DFT results

PET-OMat-S (machine-learned potential) run on CsCuN₂V [P4̄m2] finished: unit cell volume (5 atoms) = 87.26 Å³
SevenNet-l3i5 (machine-learned potential) run on BiCrS₂ [C2/m] finished: unit cell volume (8 atoms) = 174.1 Å³
SevenNet-0 (machine-learned potential) run on Na3BiO4 [P2/c] finished: unit cell volume = 218.4 Å³, number of formula units Z = 2
LDA run on dicobalt carbide [Pnnm] finished: unit cell volume = 51.59 Å³, number of atoms in the cell = 6
PBEsol run on C₄NbSiZr₂ [P3m1] finished: unit cell volume (8 atoms) = 112.5 Å³
rev-vdW-DF2 run on IrO₃Ru [Pm3̄m] (remark: doubtful) finished: unit cell volume (Z = 1) = 56.49 Å³
HSE06 run on KO₁₂Ta₂Te₂Tl [Imm2] finished: unit cell volume (36 atoms) = 540.4 Å³, volume per atom = 15.01 Å³
PBE run on zinc-blende GaAs [F-43m] finished: unit cell volume = 192.0 Å³, number of atoms in the cell = 8